Within HSE06+SOC, CaYCuTe2Se (Cmcm) is found to have a undoped carriers of each sign (600 K) of 1.5e+15 per cm³ and a undoped carriers of each sign (900 K) of 8.2e+16 per cm³.
beta-PrZnPO (R-3m) was studied in r2SCAN+SOC, where its undoped carriers of each sign (900 K) equals 2.1e+16 per cm³.
Within r2SCAN+SOC, Cd4ZnS5 (R3m) is found to have a undoped carriers of each sign (900 K) of 1.8e+15 per cm³.
Within r2SCAN+SOC, KC3O4N3 (#12) (remark: The undoped crystal's own electrons and holes change the coefficient by 10 μV/K or more up to 10¹⁸ per cm³ at 900 K, and the second set's often at heavier doping and lower temperature too. Those values hang on the gap, and on giving electrons and holes the same relaxation time. r2SCAN usually makes a gap too narrow. HSE06 gives these bands a gap of 1.61 eV) is found to have a undoped carriers of each sign (600 K) of 3.9e+15 per cm³ and a undoped carriers of each sign (900 K) of 2.9e+17 per cm³.
Within HSE06+SOC, AgCoS2 (#166) is found to have a undoped carriers of each sign (600 K) of 7.1e+14 per cm³ and a undoped carriers of each sign (900 K) of 8.1e+16 per cm³.
Within HSE06+SOC, CsCu2Sc3Te6 (#12) is found to have a undoped carriers of each sign (300 K) of 1.3e+15 per cm³, a undoped carriers of each sign (600 K) of 4.2e+17 per cm³ and a undoped carriers of each sign (900 K) of 4e+18 per cm³.
Within r2SCAN+SOC, Ca4SbPO (#107) is found to have a undoped carriers of each sign (900 K) of 7.4e+15 per cm³.
Within r2SCAN+SOC, Na2PdSe2 (#36) (remark: The undoped crystal's own electrons and holes change the coefficient by 10 μV/K or more up to 10¹⁹ per cm³ at 900 K, and the second set's often at heavier doping and lower temperature too. Those values, of which some even have their sign reversed, hang on the gap, and on giving electrons and holes the same relaxation time. r2SCAN usually makes a gap too narrow. HSE06 gives these bands a gap of 1.54 eV) is found to have a undoped carriers of each sign (600 K) of 3.6e+16 per cm³ and a undoped carriers of each sign (900 K) of 1.4e+18 per cm³.
Ag2S3 (#43) was studied in HSE06+SOC, where its undoped carriers of each sign (900 K) equals 2.5e+15 per cm³.
Ag(XeF2)2(PF6) (#140) was studied in r2SCAN+SOC, where its undoped carriers of each sign (900 K) equals 1.3e+16 per cm³.
AuGe2S2 (#12) was studied in HSE06+SOC, where its undoped carriers of each sign (300 K) equals 1.1e+21 per cm³, its undoped carriers of each sign (600 K) equals 1.1e+21 per cm³ and its undoped carriers of each sign (900 K) equals 1.1e+21 per cm³.
Within r2SCAN+SOC, Nb3S5 (P1) (remark: The undoped crystal's own electrons and holes change the coefficient by 10 μV/K or more up to 10²⁰ per cm³ at 300 K, up to 10²⁰ at 600 K and up to 10²¹ at 900 K, and the second set's often at heavier doping and lower temperature too. Those values hang on the overlap, and on giving electrons and holes the same relaxation time. r2SCAN can close a real gap. HSE06 gives these bands no gap) is found to have a undoped carriers of each sign (300 K) of 4.8e+19 per cm³, a undoped carriers of each sign (600 K) of 1.3e+20 per cm³ and a undoped carriers of each sign (900 K) of 2.6e+20 per cm³.